We ran r2SCAN with spin–orbit coupling on Sc$_{5}$CuS$_{8}$ (F-43m) and found that its Δ$_{SO}$ is 0.047 eV, its SOC-induced valence-band spin splitting is 0.00 meV and its spin-orbit-induced spin splitting in the conduction band is 0.00 meV.
When CsLi3Sr4Cl12 (Im-3) is calculated with r2SCAN with spin–orbit coupling, the Δ$_{SO}$ is 0.016 eV, the SOC-induced valence-band spin splitting is 0.00 meV, the spin-splitting parameter α of the valence band is 0.00 eV Å, the spin-orbit-induced spin splitting in the conduction band is 0.00 meV and the coefficient α of the linear-in-k spin splitting in the conduction band is 0.00 eV Å.
We ran r2SCAN with spin–orbit coupling on AlMgLa$_{3}$Se$_{7}$ (P6$_{3}$) and found that its Δ$_{SO}$ is 0.42 eV, its SOC-induced valence-band spin splitting is 0.00 meV, its spin-splitting parameter α of the valence band is 0.11 eV Å and its spin-orbit-induced spin splitting in the conduction band is 0.00 meV.
When CdMg$_{3}$Se$_{4}$ (P-43m) is calculated with r2SCAN with spin–orbit coupling, the Δ$_{SO}$ is 0.37 eV, the SOC-induced valence-band spin splitting is 0.00 meV and the spin-orbit-induced spin splitting in the conduction band is 0.00 meV.
When ammonium hexachloropalladate ((NH$_{4}$)$_{2}$PdCl$_{6}$) (Fm-3m) is calculated with r2SCAN with spin–orbit coupling, the Δ$_{SO}$ is 0.069 eV, the SOC-induced valence-band spin splitting is 0.00 meV, the spin-splitting parameter α of the valence band is 0.00 eV Å, the spin-orbit-induced spin splitting in the conduction band is 0.00 meV and the coefficient α of the linear-in-k spin splitting in the conduction band is 0.00 eV Å.
We ran r2SCAN with spin–orbit coupling on SrLaAgSe3 (Cmcm) and found that its Δ$_{SO}$ is 0.25 eV, its SOC-induced valence-band spin splitting is 0.00 meV, its spin-splitting parameter α of the valence band is 0.00 eV Å, its spin-orbit-induced spin splitting in the conduction band is 0.00 meV and its coefficient α of the linear-in-k spin splitting in the conduction band is 0.00 eV Å.
When LiCdInSe3 (Cm) is calculated with r2SCAN with spin–orbit coupling, the Δ$_{SO}$ is 0.37 eV, the SOC-induced valence-band spin splitting is 0.00 meV, the spin-splitting parameter α of the valence band is 0.11 eV Å and the spin-orbit-induced spin splitting in the conduction band is 0.00 meV.
When sodium iodide (NaI) (Fm-3m) is calculated with r2SCAN with spin–orbit coupling, the Δ$_{SO}$ is 1.07 eV, the SOC-induced valence-band spin splitting is 0.00 meV, the spin-splitting parameter α of the valence band is 0.00 eV Å, the spin-orbit-induced spin splitting in the conduction band is 0.00 meV and the coefficient α of the linear-in-k spin splitting in the conduction band is 0.00 eV Å.